| compound | space group | case | functional | result |
|---|---|---|---|---|
| Al2Ga2P2AsSb | Cm | 2 + 2 superlattice | DFT (PBEsol) | mean distance from Ga to its 4 nearest neighbours 2.474 Å; mean distance from Al to its 4 nearest neighbours 2.449 Å |
| Ga₃Al₃P₂As₄ | Pmn2₁ | (2,2) superlattice | DFT (PBE) | mean distance from Ga to its 4 nearest neighbours 2.455 Å |